DFT results

Calculations on W2GeC (space group P63/mmc) with HSE03 yield an elastic constant C33 of 361.9 GPa, an elastic constant C44 of 118.2 GPa, a VRH Poisson's ratio of 0.346, an isotropic aggregate V_P of 5.149 km/s, a transverse acoustic velocity v_T in polycrystalline form of 2.498 km/s and a Debye temperature from elastic constants of 353.6 K.
With DFT (r2SCAN), we obtain for AgAlSiO4 (space group #82) an elastic constant C33 of 107.0 GPa, an elastic constant C44 of 39.25 GPa, a VRH Poisson's ratio of 0.319, an isotropic aggregate V_P of 5.627 km/s, a transverse acoustic velocity v_T in polycrystalline form of 2.904 km/s and a Debye temperature from elastic constants of 407.5 K.
With DFT-PBEsol, we obtain for Hf6Zn7 (space group #166) an elastic constant C33 of 198.4 GPa, an elastic constant C44 of 58.13 GPa, a VRH Poisson's ratio of 0.284, an isotropic aggregate V_P of 4.169 km/s, a transverse acoustic velocity v_T in polycrystalline form of 2.291 km/s and a Debye temperature from elastic constants of 296.8 K.
Calculations on Nb2TaAu2 (space group I4/mmm) with hybrid DFT (HSE06) yield an elastic constant C33 of 289.9 GPa, an elastic constant C44 of 70.64 GPa, a VRH Poisson's ratio of 0.338, an isotropic aggregate V_P of 4.510 km/s, a transverse acoustic velocity v_T in polycrystalline form of 2.230 km/s and a Debye temperature from elastic constants of 286.8 K.
Calculations on TaNbV2C2 (space group #156) with DFT-PBEsol yield an elastic constant C33 of 449.6 GPa, an elastic constant C44 of 56.19 GPa, a free-carrier plasma energy averaged over all directions of 2.559 eV, a basal-plane Drude plasma energy ħω_p of 2.547 eV, an ω_p ∥ c of 2.584 eV and a mean ρ_0 × λ over crystal directions of 26.56 10⁻¹⁶ Ω m².
Calculations on Z phase (TaCrN) with DFT-PBEsol yield an elastic constant C33 of 557.4 GPa, an elastic constant C44 of 137.7 GPa, a VRH Poisson's ratio of 0.257, an isotropic aggregate V_P of 6.765 km/s, a transverse acoustic velocity v_T in polycrystalline form of 3.871 km/s and a Debye temperature from elastic constants of 578.2 K.
Calculations on ZrTiSi (space group #189) with hybrid DFT (HSE06) yield an elastic constant C33 of 202.3 GPa, an elastic constant C44 of 120.7 GPa, a VRH Poisson's ratio of 0.233, an isotropic aggregate V_P of 7.250 km/s, a transverse acoustic velocity v_T in polycrystalline form of 4.279 km/s and a Debye temperature from elastic constants of 544.6 K.
With DFT-PBEsol, we obtain for HfTiNS (space group #186) an elastic constant C33 of 347.3 GPa, an elastic constant C44 of 151.1 GPa, a VRH Poisson's ratio of 0.241, an isotropic aggregate V_P of 6.374 km/s, a transverse acoustic velocity v_T in polycrystalline form of 3.721 km/s and a Debye temperature from elastic constants of 523.2 K.
With DFT-PBEsol, we obtain for LaAgN (space group #129) an elastic constant C33 of 167.1 GPa, an elastic constant C44 of 48.25 GPa, a free-carrier plasma energy averaged over all directions of 3.691 eV, a basal-plane Drude plasma energy ħω_p of 3.786 eV, an ω_p ∥ c of 3.493 eV and a mean ρ_0 × λ over crystal directions of 26.11 10⁻¹⁶ Ω m².
Calculations on B3 AlSb with HSEsol yield an elastic constant C33 of 89.6 GPa, an elastic constant C44 of 42.0 GPa and an elastic constant C66 of 42.0 GPa. In experiments on it, the C44 is 41.55 GPa (sphalerite, 300 K, ultrasonic wave propagation).
With hybrid DFT (HSE06), we obtain for Cu3WAs2 (space group #115) an elastic constant C33 of 262.4 GPa, an elastic constant C44 of 24.83 GPa, a VRH Poisson's ratio of 0.356, an isotropic aggregate V_P of 4.437 km/s, a transverse acoustic velocity v_T in polycrystalline form of 2.098 km/s and a Debye temperature from elastic constants of 286.2 K.
Calculations on spinel FeV2O4 with rVV10 yield an elastic constant C33 of 222 GPa, an elastic constant C44 of 51.0 GPa and an elastic constant C66 of 51.0 GPa.